Calculations on a (110) slab of cadmium diarsenide (I4₁22, No. 98) with band alignment in G0W0 (on r2SCAN's bands) yield a surface ionisation energy by G0W0 of 4.99 eV and a surface electron affinity by G0W0 of 4.05 eV.

With band alignment in G0W0 (on r2SCAN's bands), we obtain for a (010) slab of GaAl₂As₃ (Cc, No. 9) a surface ionisation energy by G0W0 of 6.20 eV and a surface electron affinity by G0W0 at the most stable face of 3.82 eV.